When the La1 O12 Y7 (011) surface (I2$_{1}$2$_{1}$2$_{1}$, orthorhombic) (outermost layer Y, subsurface O, from the bulk band edges) is calculated with HSE06, the surface electron affinity is 0.32 eV.
When holes in SmCuO2 (R-3m) is calculated with r2SCAN + SOC, the (PF/τ)_max (300 K) is 35 ×10¹⁰ W/(m K² s), the (PF/τ)_max (600 K) is 56 ×10¹⁰ W/(m K² s) and the (PF/τ)_max (900 K) is 62 ×10¹⁰ W/(m K² s).
We ran r²SCAN on Sc2Pt3Ge2 (Pbam) and found that its unsigned quadrupole coupling constant (QCC) of Ge is 25.8 MHz and its highest Ge NQR frequency is 4.13 MHz.
We ran r2SCAN shifted to the HSE06 gap on F6 Nb1 Tl1 (Fm-3m, cubic) and found that its E$_{onset}$ (direct absorption, α = 10/μm) is 7.59 eV, its α$_{direct}$ at λ = 589 nm is 0.00 per μm and its theoretical maximum power conversion efficiency of a 0.5 μm thick solar cell from direct absorption is 0.0 %.